compound & symmetry & method & remark & result & measured \\
\hline
MgF2 & Cmce & r2SCAN & - & calculated density 2.84 g/cm3; decomposition energy (negative if stable) 130 meV/atom; E_coh per atom 4.86 eV/atom & MgF2 (P42/mnm): density 3.18 g/cm³ (Irtran 1), cohesive energy 4.91 eV per atom (heats of formation) \\
WMoPt2 & P4/mmm & HSE06 & - & lowest Γ-point phonon frequency excluding acoustic modes (imaginary reported as negative) 92.56 1/cm & - \\
Ir3Ni2Cu & P4mm & PET-OMat-S (machine-learned potential) & - & average volume per atom 13.0 Å³ per atom & - \\
TlRuTeO6 & P312 & r2SCAN & - & m_e* 2.80 m_0 & - \\
HfNb₂Sn & #11 & PBEsol & without LO-TO splitting & highest-frequency Γ mode without LO–TO splitting 234 1/cm & - \\
Cu3Au-type TiIr₃ & - & PBEsol & - & enthalpy of formation -0.73 eV/atom & - \\
CrFe₄Pd₁₅ & #123 & r2SCAN & - & magnetization 0.58 T; P(E_F) -56 % & - \\
Ba₃SbBO₃ & #194 & r2SCAN+rVV10 & without LO-TO splitting & highest-frequency Γ mode without LO–TO splitting 1190 1/cm & - \\